Task: estimate the r2SCAN with HSE06 band edges result for substitutional nitrogen on the oxygen site in monoclinic GeTa2O6 (No. 9) (site 4a at 0.42 0.42 0.08).
Answer: charge-state transition level (3+/2+) under the CBM 2.87 eV, charge-state transition level (2+/1+) referenced to the VBM 0.57 eV, charge-state transition level (2+/1+) under the CBM 2.73 eV, charge-state transition level (0/1−) referenced to the VBM 1.17 eV and charge-state transition level (0/1−) under the CBM 2.13 eV